Calculated properties

Q: What does PBEsol give for the (010) surface of PtGeSb (P21/c) (9.7 Å film)?
A: The density of states within about 0.2 eV of the Fermi level is 0.473 states/eV per atom.

Task: estimate the r2SCAN result for Al2PtRu2IrMn2 (P-4m2).
Answer: density of states within about 0.2 eV of the Fermi level 0.618 states/eV per atom, spin polarisation near the Fermi level 86.63 %, shear modulus (Hill average) 118.3 GPa, Young's modulus (Hill average) 300.4 GPa, elastic constant C11 395.8 GPa and elastic constant C12 96.74 GPa

Q: What does rVV10 give for the hafnium telluride Hf3Te2 (I4/mmm) (+0.75% biaxial strain in the (001) plane)?
A: The density of states within about 0.2 eV of the Fermi level is 0.579 states/eV per atom, the energy relative to the unstrained cell is 1.806 meV/atom and the mean in-plane stress, positive in tension is 1.465 GPa.

Task: estimate the TM result for 1T-NbSe2 (P-3m1) (+4.5% shear strain between [0001] and [11-20]).
Answer: density of states within about 0.2 eV of the Fermi level 0.606 states/eV per atom and mean Fermi velocity 4.540 10⁵ m/s